With hybrid DFT (HSE06), we obtain for cadmium lead selenide (CdPb2Se3) in P-3m1, trigonal an elastic stiffness coefficient c13 of 42.38 GPa, an elastic stiffness coefficient c33 of 82.46 GPa, an elastic stiffness coefficient c44 of 26.08 GPa, an isotropic Poisson ratio (VRH) of 0.326, an aggregate compressional wave velocity V_P of 3.316 km s⁻¹ and a polycrystalline transverse sound velocity of 1.685 km s⁻¹.